{"compound": "tetragonal MnPtPdNi5", "space_group": "No. 123", "method": "TM", "remark": "another spin order may be lower", "magnetic moment [μB/formula unit]": 7.19}